DFT results

* LiCl (space group P63mc): derived from the RPA on a second structure type (on r2SCAN's orbitals) absolute value of the energy difference with respect to the NaCl-type structure in the random-phase approximation 3 meV atom⁻¹